Computed values

[r2SCAN meta-GGA] C15 Laves phase BaPd2 in Fd-3m: second-highest principal plasma energy divided by the highest = 1, solar absorptance of a flat surface = 51 %, visible light transmittance of a film 10 nm thick = 23 %, negative of the ratio of the real to the imaginary part of the permittivity at 633 nm = 0.00, reflectance (633 nm) = 54 %, 633 nm reflectivity contrast between light polarizations = 0 points
[r²SCAN+rVV10] orthorhombic CaPdBi intermetallic in Pnma, no. 62: second-highest principal plasma energy divided by the highest = 0.79, solar absorptance of a flat surface = 54 %, visible light transmittance of a film 10 nm thick = 37 %, negative of the ratio of the real to the imaginary part of the permittivity at 633 nm = 0.00, reflectance (633 nm) = 34 %, 633 nm reflectivity contrast between light polarizations = 10 points
[r2SCAN meta-GGA] tetragonal Zr2Ir intermetallic in I4/mcm, no. 140: second-highest principal plasma energy divided by the highest = 1, solar absorptance of a flat surface = 41 %, visible light transmittance of a film 10 nm thick = 20 %, negative of the ratio of the real to the imaginary part of the permittivity at 633 nm = 0.00, reflectance (633 nm) = 55 %, 633 nm reflectivity contrast between light polarizations = 3 points
[r2SCAN meta-GGA] trigonal ordered ZnGa0.5Al1.5 in P-3m1, no. 164: second-highest principal plasma energy divided by the highest = 1, solar absorptance of a flat surface = 10 %, visible light transmittance of a film 10 nm thick = 8 %, negative of the ratio of the real to the imaginary part of the permittivity at 633 nm = 1.80, reflectance (633 nm) = 88 %, 633 nm reflectivity contrast between light polarizations = 1 points
[r2SCAN meta-GGA] SmAl2C2 in P-3m1: second-highest principal plasma energy divided by the highest = 1, solar absorptance of a flat surface = 52 %, visible light transmittance of a film 200 nm thick = 1 %, negative of the ratio of the real to the imaginary part of the permittivity at 555 nm = 0.00, reflectance (555 nm) = 24 %, 555 nm reflectivity contrast between light polarizations = 26 points
[r2SCAN meta-GGA] C15b ZrCu5: second-highest principal plasma energy divided by the highest = 1, solar absorptance of a flat surface = 38 %, visible light transmittance of a film 10 nm thick = 22 %, negative of the ratio of the real to the imaginary part of the permittivity at 800 nm = 0.095, reflectance (800 nm) = 64 %, 800 nm reflectivity contrast between light polarizations = 0 points
[r2SCAN meta-GGA] ScNb3C4 in Cmmm: second-highest principal plasma energy divided by the highest = 1, solar absorptance of a flat surface = 48 %, visible light transmittance of a film 10 nm thick = 37 %, negative of the ratio of the real to the imaginary part of the permittivity at 633 nm = 0.00, reflectance (633 nm) = 34 %, 633 nm reflectivity contrast between light polarizations = 5 points
[r2SCAN meta-GGA] ZrZn in Pm-3m: second-highest principal plasma energy divided by the highest = 1, solar absorptance of a flat surface = 45 %, visible light transmittance of a film 200 nm thick = 0.00 %, negative of the ratio of the real to the imaginary part of the permittivity at 555 nm = 0.01, reflectance (555 nm) = 58 %, 555 nm reflectivity contrast between light polarizations = 0 points
[r2SCAN meta-GGA] orthorhombic ThCo2Al10 intermetallic in Cmcm, no. 63: second-highest principal plasma energy divided by the highest = 0.87, solar absorptance of a flat surface = 36 %, visible light transmittance of a film 10 nm thick = 14 %, negative of the ratio of the real to the imaginary part of the permittivity at 532 nm = 0.09, reflectance (532 nm) = 61 %, 532 nm reflectivity contrast between light polarizations = 6 points
[r2SCAN meta-GGA] tetragonal TiNbCu intermetallic in P4/nmm, no. 129: second-highest principal plasma energy divided by the highest = 1, solar absorptance of a flat surface = 37 %, visible light transmittance of a film 10 nm thick = 20 %, negative of the ratio of the real to the imaginary part of the permittivity at 633 nm = 0.21, reflectance (633 nm) = 62 %, 633 nm reflectivity contrast between light polarizations = 7 points